DFT results

As measured, Mn2P2O7 (C2/m) has a density of 3.707 g/cm³ (298 K). thortveitite-type manganous pyrophosphate was studied in r²SCAN+U, where its mass density equals 3.71 g/cm³ and its decomposition energy ΔE<sub>d</sub> (compound minus competing phases) equals -30 meV per atom.

Within r2SCAN, Y<sub>2</sub>FeRh<sub>3</sub> [P6<sub>3</sub>/mmc] is found to have a mass density of 8.57 g/cm³, a decomposition energy ΔE<sub>d</sub> (compound minus competing phases) of 36 meV per atom, an E<sub>coh</sub> of 5.52 eV/atom and a DOS at the Fermi level of 0.62 per eV per atom.

Ti<sub>4</sub>Cu [I4/mmm] was studied in r2SCAN, where its mass density equals 5.269 g/cm³, its mean nearest-neighbor separation equals 2.752 Å, its a-axis lattice constant equals 2.895 Å, its lattice parameter c equals 19.17 Å and its mean Cu-site bond distance (CN = 8) equals 2.690 Å.

Within r2SCAN, ZnBe2S3 [Fdd2] is found to have a mass density of 3.11 g/cm³, a decomposition energy ΔE<sub>d</sub> (compound minus competing phases) of 19 meV per atom and an E<sub>coh</sub> of 4.11 eV/atom.